DFT results

At the r2SCAN+rVV10 level, Ba₂CuO₂(OH)₂ [C2/c] shows a unit cell volume (Z = 4) of 480.6 Å³.
At the r2SCAN+U level, Tl₂NpCl₆ [P2₁/c] shows a unit cell volume (Z = 2) of 588.2 Å³ and a volume per atom of 32.68 Å³.